DFT results

tetragonal Cu₄TiTe₄ [I4̄2m]; DFT-r2SCAN (remark: signs depend on the cell's orientation); clamped-ion electro-optic coefficient r63: 4.30 pm/V; clamped-ion electro-optic coefficient r41: 4.16 pm/V
alpha-BaCu₂S₂; GW (G₀W₀@r2SCAN); Z(VBM): 0.72; Z factor at the conduction band edge: 0.79
IrPt4Al5 [P4/mmm]; DFT (LDA); E_f: -0.95 eV per atom
tetragonal CClN [I4mm]; RPA@r2SCAN; E_f: 0.38 eV per atom
monoclinic VMnNi₄ [C2/m]; DFT-r2SCAN; average V Bader charge: 1.04 e; average Mn Bader charge: 0.50 e; average Ni Bader charge: -0.38 e
tetragonal LaYZn₂As₂O₂ [P4mm]; DFT-r2SCAN (remark: signs depend on the cell's orientation); frequency-doubling coefficient d33: 3.93 pm/V; frequency-doubling coefficient d31: -3.01 pm/V
triclinic BaSc₂(P₂O₇)₂ [P1̄]; DFT-r2SCAN; bulk modulus divided by modulus of rigidity: 1.24; P-wave velocity VP: 5.59 km s⁻¹; transverse sound velocity: 3.48 km s⁻¹; average acoustic velocity: 3.84 km s⁻¹; ΘD: 469 K; minimum phonon thermal conductivity: 1.2 W/(m·K)
β-InSe, p-type carriers; HSE06 + spin-orbit coupling; Seebeck coefficient (1e+18 cm⁻³ doping, 600 K): 516 uV/K; Seebeck coefficient (1e+19 cm⁻³ doping, 600 K): 320 uV/K; Seebeck coefficient (1e+20 cm⁻³ doping, 600 K): 139 uV/K